Simulation summary

Within DFT (r2SCAN), Ag₂HgCl₂F₂ (space group C2/m) is found to have an average volume per atom of 20.0 Å3/atom.
Within Hartree-Fock, CsNaLiTaS₄ (space group I-4) is found to have an average volume per atom of 31.1 Å3/atom.